Computed values

r2SCAN+U gives tetragonal FeAuO4 (I41md) a pressure coefficient of the band gap dE_g/dP of 15.2 meV/GPa, a calculated slope of Eg versus the natural logarithm of volume of -3.08 eV, a calculated direct band gap deformation potential ∂Eg,dir/∂ln V of -3.69 eV, a volume scaling exponent of the magnetic moment of 0.14 and a modulus of hydrostatic compression of 203 GPa.
r2SCAN+U gives monoclinic Na2Co(AsO4)(CO3) (P21/m) an electron density-of-states effective mass of 3.2 mₑ, an effective density of states for electrons at T = 300 K of 1.4e+20 per cm³, a ΔE to next CB of 0.17 eV, a hole eff. mass of 5.5 mₑ, a mdh* of 8.6 mₑ and an effective density of states for holes at T = 300 K of 6.3e+20 per cm³.
r2SCAN predicts that tetragonal Y2TaMnSi2 (P-4m2) has a saturation magnetic polarisation Js of 0.32 T and a DOS spin polarization at EF of 19 %.
HSE06 predicts that NaCaTmBr6 (P-31c) (remark: 4f levels left out) has a calculated minimum direct band gap of 5.59 eV.
r2SCAN + SOC predicts that hexagonal TmMgGa (P-62m) (remark: The undoped crystal's own electrons and holes change the coefficient by 10 μV/K or more up to 10²⁰ per cm³ at 300 K, up to 10²¹ at 600 K and up to 10²¹ at 900 K, and the second set's often at heavier doping and lower temperature too. Those values, of which some even have their sign reversed, hang on the overlap, and on giving electrons and holes the same relaxation time. r2SCAN can close a real gap. In the DFT code and without spin-orbit coupling, HSE06 gives these bands no gap) has an intrinsic carrier concentration ni at T = 300 K of 3.2e+20 per cm³, an intrinsic carrier concentration ni at T = 600 K of 3.7e+20 per cm³ and an intrinsic carrier concentration ni at T = 900 K of 4.7e+20 per cm³.
r2SCAN gives TiNbGa (P63/mmc) an Im ε_inter at ħω = 0.5 eV of 68, an Im ε_inter at ħω = 0.75 eV of 38, an Im ε_inter at ħω = 1 eV of 35, an Im ε_inter at ħω = 1.25 eV of 35, an Im ε_inter at ħω = 1.5 eV of 26 and an Im ε_inter at ħω = 2 eV of 31.
r2SCAN gives monoclinic La2CuPtO6 (P21/m) a Néel temperature TN of 236 K, a T_ord (mean field) of 416 K and a ΘCW of -214 K.
HSE06 predicts that tetragonal Al2SiTe (I-42d) has a calculated minimum direct band gap of 1.59 eV.